Computed values

crystal & space group & functional & d ln ρe-ph/dT at room temperature (r2SCAN, SOC-corrected where applicable) [% per K] \\
\hline
tetragonal tungsten phosphide & I41md & Ziman's formula (on r2SCAN's electron-phonon coupling, with PBEsol's spin-orbit correction) & 0.389 \\
TaGe & P213 & Ziman's formula (on r2SCAN's electron-phonon coupling, with PBEsol's spin-orbit correction) & 0.359 \\